Computed values

rhombohedral Sc2NS (#166) was studied in r²SCAN, where its plasma frequency along the a axis equals 4.73 eV, its plasma frequency along the b axis equals 4.73 eV and its plasma energy along the c direction equals 3.37 eV.